At the PBEsol level, alpha-quartz SiO2 shows a thermal expansion coefficient across the c axis at 300 K of 15.38 10⁻⁶/K, a mean Grüneisen parameter at 300 K of 0.663, a heat capacity at constant pressure at 300 K of 45.60 J/(mol K) and an entropy at 298.15 K of 44.10 J/(mol K). In the lab, it shows a linear thermal expansion coefficient of 13.37 10⁻⁶/K (quartz, in the basal plane, 273 to 353 K), a Grüneisen parameter of 0.71 (quartz, 298 K), a heat capacity of 44.4 J/(mol K) (quartz, 300 K, constant stress) and a standard entropy of 41.84 J/(mol K) (alpha, 298 K).